LiNbO3-type PbZnO3
functional: HSE06 + spin-orbit coupling
intrinsic electron or hole concentration at 900 K: 8.7e+16 cm^-3

As1 Pd1 Tm1 (Pnma)
functional: r²SCAN + spin-orbit coupling
remark: The undoped crystal's own electrons and holes change the coefficient by 10 μV/K or more up to 10¹⁹ per cm³ at 300 K, up to 10²⁰ at 600 K and up to 10²⁰ at 900 K, and the second set's often at heavier doping and lower temperature too. Those values, of which some even have their sign reversed, hang on the gap, and on giving electrons and holes the same relaxation time. r2SCAN usually makes a gap too narrow. In the DFT code and without spin-orbit coupling, HSE06 gives these bands no gap
intrinsic electron or hole concentration at 300 K: 6.3e+18 cm^-3
intrinsic electron or hole concentration at 600 K: 3.1e+19 cm^-3
intrinsic electron or hole concentration at 900 K: 7.2e+19 cm^-3

Y3Au3Sb4 (I-43d)
functional: HSE06 + spin-orbit coupling
intrinsic electron or hole concentration at 600 K: 2.5e+16 cm^-3
intrinsic electron or hole concentration at 900 K: 8.5e+17 cm^-3

Ba1 P2 Sr1 Zn1 (Cmc2_1)
functional: HSE06 + spin-orbit coupling
intrinsic electron or hole concentration at 600 K: 1.4e+14 cm^-3
intrinsic electron or hole concentration at 900 K: 2e+16 cm^-3

As4 Be1 Ge2 Zn1 (I-4)
functional: r²SCAN + spin-orbit coupling
remark: The undoped crystal's own electrons and holes change the coefficient by 10 μV/K or more up to 10¹⁸ per cm³ at 900 K, and the second set's often at heavier doping and lower temperature too. Those values hang on the gap, and on giving electrons and holes the same relaxation time. r2SCAN usually makes a gap too narrow. HSE06 gives these bands a gap of 1.20 eV
intrinsic electron or hole concentration at 600 K: 9.9e+15 cm^-3
intrinsic electron or hole concentration at 900 K: 3.4e+17 cm^-3

P1 Sc1 Se4 (P-1)
functional: HSE06 + spin-orbit coupling
intrinsic electron or hole concentration at 900 K: 5.4e+15 cm^-3

AuScSnTe3 (P21/m)
functional: HSE06 + spin-orbit coupling
intrinsic electron or hole concentration at 300 K: 6.4e+14 cm^-3
intrinsic electron or hole concentration at 600 K: 4.2e+17 cm^-3
intrinsic electron or hole concentration at 900 K: 5.3e+18 cm^-3

Sb2 Se3 (P2_1/m)
functional: r²SCAN + spin-orbit coupling
remark: The undoped crystal's own electrons and holes change the coefficient by 10 μV/K or more up to 10¹⁸ per cm³ at 600 K and up to 10¹⁹ at 900 K, and the second set's often at heavier doping and lower temperature too. Those values hang on the gap, and on giving electrons and holes the same relaxation time. r2SCAN usually makes a gap too narrow. HSE06 gives these bands a gap of 0.42 eV
intrinsic electron or hole concentration at 300 K: 3.3e+16 cm^-3
intrinsic electron or hole concentration at 600 K: 1.2e+18 cm^-3
intrinsic electron or hole concentration at 900 K: 6.6e+18 cm^-3

Li4 N2 Sr1 (I4_1/amd)
functional: r²SCAN + spin-orbit coupling
remark: The undoped crystal's own electrons and holes change the coefficient by 10 μV/K or more up to 10¹⁸ per cm³ at 900 K, and the second set's often at heavier doping and lower temperature too. Those values hang on the gap, and on giving electrons and holes the same relaxation time. r2SCAN usually makes a gap too narrow. HSE06 gives these bands a gap of 1.83 eV
intrinsic electron or hole concentration at 900 K: 4.7e+16 cm^-3

Ca4Hf4O11 (Pm)
functional: HSE06 + spin-orbit coupling
intrinsic electron or hole concentration at 900 K: 7.8e+15 cm^-3

irarsite (IrAsS) (P2_13)
functional: r²SCAN + spin-orbit coupling
intrinsic electron or hole concentration at 900 K: 3.3e+15 cm^-3

Cd1 Se1 (R3m)
functional: r²SCAN + spin-orbit coupling
remark: The undoped crystal's own electrons and holes change the coefficient by 10 μV/K or more up to 10¹⁸ per cm³ at 900 K, and the second set's often at heavier doping and lower temperature too. Those values hang on the gap, and on giving electrons and holes the same relaxation time. r2SCAN usually makes a gap too narrow. HSE06 gives these bands a gap of 1.44 eV
intrinsic electron or hole concentration at 600 K: 8.9e+14 cm^-3
intrinsic electron or hole concentration at 900 K: 4.6e+16 cm^-3